Rb₁₆K₇PbRh₈Cl₄₈ (Cm, no. 8)
functional: r²SCAN
unit cell volume (160 atoms): 5242 Å³
volume per atom: 32.76 Å³

Hf₂ZrVO₈ (Pmm2, no. 25)
functional: GGA-PBEsol
conventional cell volume (12 atoms): 231.8 Å³